Compound	Space group	Functional	4d-projected electron count per Pd site in the occupied bands	Band center ε_4d − EF of occupied Pd states [eV]	4s-projected electron count per Ga site in the occupied bands	Band center ε_4s − EF of occupied Ga states [eV]	4p-projected electron count per Ga site in the occupied bands	Band center ε_4p − EF of occupied Ga states [eV]
SrPd4Ga8	I4/mmm	r2SCAN meta-GGA	9.3	-3.74	1.1	-6.65	2.1	-3.90